DFT results

* Sr₃Sc₂O₆ (space group I4/mmm, #139), Zr-on-Sc substitution (ZrSc), in the growth environment that most promotes this defect: r²SCAN with HSE06 band edges (remark: further charges may be stable) E_form at the VBM (q = +1) -3.37 eV
* BiMnO4 (space group Cmcm): r²SCAN+U shifted to the HSE06 gap calculated absorption edge offset above Eg 0.19 eV, α_direct at λ = 589 nm 0.00 per μm, η_max of an ideal 0.5 μm thick solar cell (direct transitions only) 11.6 %
* Y₃Pd₇Si₄ (space group C2/m, #12): DFT-r2SCAN ⟨V_Bader⟩(Y) 14.4 Å3, ⟨V_Bader⟩(Pd) 19.2 Å3, ⟨V_Bader⟩(Si) 15.2 Å3
* Ti₃Sb (space group Cmcm, #63): DFT-PBEsol formation energy from the elements -0.42 eV atom⁻¹
* β-gallium sesquioxide (space group C2/m, #12), Mg-S pair (MgGa–SO): DFT-HSE06 (remark: shallow levels aren't counted) most negative thermodynamically stable charge state -1 e
* SrAl₂P₂ (space group P6₃/mmc, #194): DFT-r2SCAN root-mean-square displacement of Sr along one axis at 298 K 0.087 Å, root-mean-square displacement of Al along one axis at 298 K 0.087 Å, root-mean-square displacement of P along one axis at 298 K 0.082 Å
* CuRuO₄ (space group Cmmm, #65): r²SCAN+U density 6.17 g/cm³
* Ca₃UN₄ (space group P2/c, #13): DFT-r2SCAN b-axis hole effective mass 5.5 m₀, hole effective mass mh* at 8° from the (001) normal 7.5 m₀, hole band mass in a direction inclined at 8° to [100] 18 m₀
* Sr₅Ga₂Ge (space group I4/mcm, #140): DFT-r2SCAN ρλ product along the least favorable axis 119 ×10⁻¹⁶ Ω m², charge-current spin polarization Pj 14 %
* CaLu₂S₄ (space group Pnma, #62): DFT-r2SCAN low-frequency dielectric constant 14.6
* KLaS₂ (potassium lanthanum sulfide) (space group R3̄m, #166), Cl-on-S substitution (ClS): DFT-HSE06 (+1/0) level relative to the valence band maximum 3.42 eV, (+1/0) level's depth below the conduction band minimum 0.07 eV
* MgAu₆Al₅ (space group Cmmm, #65): DFT-r2SCAN Au 5d partial density of states at the Fermi level per eV per Au atom 0.063, Al 3p partial density of states at the Fermi level per eV per Al atom 0.20
* BaHf₂O₅ (space group C2/m, #12), vacancy on the Ba sublattice (VBa), lattice site 2a (0 0 0), growth environment most favourable for its incorporation: r²SCAN with HSE06 band edges midgap formation energy 0.01 eV
* Mg₇Sn (space group Fm3̄m, #225): DFT-PBEsol lowest zone-center optical phonon frequency (negative if imaginary) 90.49 1/cm, λ 0.409, electron MFP at 300 K 12.04 nm
* amorphous Ge₅Sb₂₇Te₅₆S₁₂: r²SCAN+rVV10 (remark: a learned potential made the glass; its conductivities tend to be high) Cahill-Pohl lower limit to the thermal conductivity at 300 K 0.24 W m⁻¹ K⁻¹, high-temperature limit of the Cahill-Pohl minimum thermal conductivity 0.25 W m⁻¹ K⁻¹, longitudinal sound speed cL 2.26 km/s, shear wave speed 1.18 km/s
* Zr₂Rh₃Pt₃ (space group Pmmm, #47): DFT-r2SCAN reflectance at 450 nm 58 %, reflectance at 550 nm 54 %, reflectance at 633 nm 51 %, reflectance at 650 nm 51 %
* GaP(111)B [F4̄3m]/Bi₂Te₂Se(0001) [R3̄m] stack, coincidence cell 2: r²SCAN+rVV10 W_sep 0.425 J/m², shortest distance across the interface 2.65 Å, dipole potential step across the interface 0.484 eV
* Cu₂HgSnS₄ (space group I4̄2m, #121): HSE06 + spin-orbit coupling Seebeck tensor component Saa at 600 K without doping -387 μV K⁻¹, Seebeck tensor component Saa at 900 K without doping -240 μV K⁻¹, undoped c-axis Seebeck coefficient at 600 K -421 μV K⁻¹, undoped c-axis Seebeck coefficient at 900 K -272 μV K⁻¹
* BaOsTeO₆ (space group P312, #149), neutral Ba self-interstitial (Baᵢ), simulation box of 27 atoms: rSCAN total spin magnetic moment of the cell 4 μ_B, largest on-site spin moment 1.475 μ_B
* Cd₃Hg₃Se₅Te (space group P3m1, #156): Stillinger-Weber (force field) second-order elastic constant C44 20.54 GPa, Poisson's ratio from the Hill-averaged bulk and shear moduli 0.305, longitudinal wave velocity of the polycrystalline aggregate 3.365 km/s, vt (polycrystal) 1.783 km/s, Debye temperature (elastic) 193.6 K
* HfAu₂Zn (space group Fm3̄m, #225): DFT-r2SCAN interband contribution to ε2 at 3 eV 12, interband contribution to ε2 at 5 eV 9.7
* Ta3VGa4 (space group Cm): DFT-PBEsol (remark: doubtful: the cell and its end members may not have kept one structure) ΔE_mix vs. Cmcm TaGa and Cmcm VGa 36.20 meV/atom
* Y₂ScTe₂ (space group P4/mbm, #127): r²SCAN+rVV10 D(EF) 0.60 per eV per atom
* PdV₂O₆ (space group C2/c, #15), T/K = 300: DFT-r2SCAN lattice thermal conductivity κL 3.8 W m⁻¹ K⁻¹, lattice thermal conductivity κl in the absence of isotopic disorder 3.9 W m⁻¹ K⁻¹, phonon thermal conductivity for a grain size of 100 nm 3.2 W m⁻¹ K⁻¹, thermal diffusivity of the lattice 1.8 mm²/s, constant-volume volumetric heat capacity ρc_v 2.17 MJ/(m³ K), anharmonic phonon linewidth as a percentage of phonon frequency (weighted by heat capacity) 2.7
* Sc₂In₃Al₃S₁₂ (space group P312, #149): DFT-r2SCAN formation energy from the elements -1.23 eV atom⁻¹
* TiIrRhCd (space group F4̄3m, #216): DFT-PBEsol mean atomic volume 15.1 Å3/atom
* Pt₃Al (space group P6̄m2, #187): SCAN (remark: doubtful) average Fermi velocity 6.977 10⁵ m/s
* theta-aluminum(III) oxide, Li interstitial (Liᵢ), in the growth environment that most promotes this defect: r²SCAN with HSE06 band edges (remark: further charges may be stable) midgap formation energy 1.57 eV
* BaHgNiF₆ (space group P3̄1c, #163): r²SCAN+U Ni atomic magnetic moment μ(Ni) 1.75 μ_B
* Mg₂NbN₃ (space group C2/c, #15), T/K = 300: DFT-r2SCAN a-axis lattice thermal conductivity 27 W m⁻¹ K⁻¹, κL along b 14 W m⁻¹ K⁻¹, κL along c 27 W m⁻¹ K⁻¹
* CaAg2SiSe4 (space group I222): r²SCAN and r²SCAN+rVV10 refractive index for polarisation parallel to the a-axis 2.790, refractive index for polarisation parallel to the b-axis 2.470, n (E ∥ c) 2.715
* Ni₀.₂₅Fe₀.₇₅Ta₂O₆ (space group P4₂/mnm, #136), chemically disordered alloy: r²SCAN+U mean absolute spin magnetic moment within Fe atomic spheres 3.48 μ_B, mean absolute spin magnetic moment within Ni atomic spheres 1.72 μ_B